r2SCAN+rVV10 predicts that a neutral Li-site vacancy in Li$_3$SrNb$_4$O$_{12}$ (space group Im$\bar{3}$) (40 atoms per supercell, pure elements as reference) has an energy of formation of 2.30 eV. r²SCAN predicts that neutral antisite Ni on the La sublattice (7-fold site) in La$_4$Ni$_3$Pb$_4$ (space group R3) (33 atoms per supercell, pure elements as reference) has an energy of formation of 1.13 eV. GGA-PBEsol predicts that a neutral Se-site vacancy (site 2 of 4) in MgPbSn$_4$Se$_6$ (space group P2/m) (24 atoms per supercell, pure elements as reference) has an energy of formation of 2.15 eV. MACE-MPA-0 (machine-learned potential) gives a neutral O vacancy (next to 1 Ca and 1 Sn) in Ba3CaSn2O9 (space group P-3m1) (30-atom cell, from the pure elements) an energy of formation of 0.06 eV. r²SCAN gives a neutral Ge-site vacancy in Zr$_3$GeN$_2$ (space group P6$_3$/mmc) (Ge-rich limit) an energy of formation of 1.84 eV. GGA-PBEsol predicts that a neutral Te-site vacancy (next to 3 Pb) in a sheet of PbZnTe$_2$ (36 atoms per supercell, pure elements as reference) has an energy of formation of 1.56 eV. r²SCAN predicts that a neutral As-site vacancy in NaAs (space group P2$_1$2$_1$2$_1$) (4a site (0.15, 0.17, 0.13), As-rich conditions) has an energy of formation of 1.35 eV. MACE-MPA-0 (machine-learned potential) gives a neutral C-site vacancy (site 1 of 2) in TiTaC (space group R3m) (24 atoms per supercell, pure elements as reference) an energy of formation of 2.51 eV. HSE gives a neutral Pd-site vacancy (8-fold site) in Pd$_3$Te$_4$ (space group C2/m) (28-atom supercell, Pd-rich conditions) (remark: doubtful: it includes the strain energy of another functional's geometry) an energy of formation of 0.97 eV. AM05 gives a neutral In-on-Sb antisite (site 2 of 2) in In4AsSb3 (space group P-1) (32-atom cell, from the pure elements) (remark: doubtful: it includes the strain energy of another functional's geometry) an energy of formation of -0.06 eV. PET-OMat-S+D3(BJ) (machine-learned potential) predicts that neutral antisite P on the Ga sublattice (site 1 of 2) in ordered In$_{0.375}$Ga$_{0.25}$Al$_{0.375}$P (space group Pm) (32 atoms per supercell, pure elements as reference) has an energy of formation of 2.31 eV. GGA-PBEsol gives a neutral Pd vacancy (next to 4 La and 8 Pd) in LaPd6In (space group P4/mmm) (32-atom cell, from the pure elements) an energy of formation of 1.19 eV. HSE gives neutral antisite Pd on the In sublattice in Sc$_4$RhPd$_2$In (space group R$\bar{3}$m) (32 atoms per supercell, pure elements as reference) (remark: doubtful: it includes the strain energy of another functional's geometry) an energy of formation of -0.92 eV. PET-OMat-S (machine-learned potential) predicts that neutral antisite Ge on the Ga sublattice in Fe$_5$GaGe$_2$ (space group I4/mmm) (32 atoms per supercell, pure elements as reference) has an energy of formation of 0.03 eV. r²SCAN predicts that a neutral Sb-site vacancy (site 3 of 4) in Ga$_5$AlAs$_2$Sb$_4$ (space group Pm) (24 atoms per supercell, pure elements as reference) has an energy of formation of 3.03 eV. mBEEF gives a neutral Nb vacancy in Ta3NbC2N2 (space group P3m1) (32-atom cell, from the pure elements) (remark: doubtful: it includes the strain energy of another functional's geometry) an energy of formation of 2.71 eV. r²SCAN predicts that a neutral Ta-site vacancy in Mn$_2$TaN$_3$ (space group Cmc2$_1$) (Ta-rich limit) has an energy of formation of 7.31 eV. MACE-MPA-0 (machine-learned potential) predicts that a neutral S-on-Se antisite (site 2 of 2) in a sheet of Zr3S2Se4 (27-atom cell, from the pure elements) has an energy of formation of -0.30 eV. r2SCAN+D3(BJ)-ATM predicts that neutral antisite In on the Zr sublattice (site 2 of 2) in Zr$_3$In (space group P6$_3$/mmc) (32-atom supercell, Zr-rich conditions) has an energy of formation of 1.20 eV. HSE predicts that a neutral O-site vacancy (site 5 of 8) in CaLa$_3$Fe$_4$O$_{12}$ (space group Pm) (40 atoms per supercell, pure elements as reference) (remark: doubtful: it includes the strain energy of another functional's geometry) has an energy of formation of 1.71 eV. r²SCAN gives a neutral Ge-site vacancy in sillenite Bi$_{12}$GeO$_{20}$ (Ge-rich limit) an energy of formation of 7.72 eV. r²SCAN gives a neutral Pt-site vacancy in CaPt$_2$O$_4$ (space group P4$_2$/mmc) (28 atoms per supercell, pure elements as reference) an energy of formation of 3.94 eV. GGA-PBEsol predicts that neutral antisite Au on the Cs sublattice in CsAuTe (space group Pmma) (24 atoms per supercell, pure elements as reference) has an energy of formation of 2.81 eV. LDA gives a neutral In interstitial in In$_2$Te (space group P$\bar{3}$m1) (54-atom supercell, In-rich conditions) (remark: doubtful: it includes the strain energy of another functional's geometry) an energy of formation of 0.57 eV. GGA-PBEsol gives a neutral O-site vacancy (site 3 of 8) in ordered Mg$_{0.375}$Cd$_{0.125}$Zn$_{0.5}$O (space group P3m1) (48 atoms per supercell, pure elements as reference) an energy of formation of 1.76 eV. HSE predicts that a neutral Fe vacancy in Ca3FeN3 (space group P63/m) (28-atom cell, from the pure elements) (remark: doubtful: it includes the strain energy of another functional's geometry) has an energy of formation of 3.90 eV. r²SCAN gives neutral antisite Al on the Sc sublattice (site 2 of 2) in Sc$_3$InAl$_2$N$_6$ (space group P$\bar{3}$m1) (48 atoms per supercell, pure elements as reference) an energy of formation of 2.00 eV. HSE gives neutral antisite Ni on the Zr sublattice in Zr$_3$Ni$_4$Si$_2$ (space group P31m) (27 atoms per supercell, pure elements as reference) (remark: doubtful: it includes the strain energy of another functional's geometry) an energy of formation of 2.26 eV. GGA-PBEsol predicts that a neutral vanadium-site vacancy in VB$_3$ (space group R$\bar{3}$m) (32-atom supercell, V-rich conditions) has an energy of formation of 5.40 eV. PET-OMat-S (machine-learned potential) gives a neutral Zn-site vacancy (5-fold site) in La$_3$ScZn$_4$ (space group P4/mmm) (32 atoms per supercell, pure elements as reference) an energy of formation of 1.37 eV. GGA-PBEsol predicts that a neutral O vacancy (site 1 of 2) in CsRbLa2O4 (space group P-6m2) (32-atom cell, from the pure elements) has an energy of formation of 6.45 eV. r²SCAN predicts that a neutral Sc-site vacancy in Mg$_3$Sc$_3$Rh$_2$ (space group P$\bar{6}$2m) (24 atoms per supercell, pure elements as reference) has an energy of formation of 2.90 eV.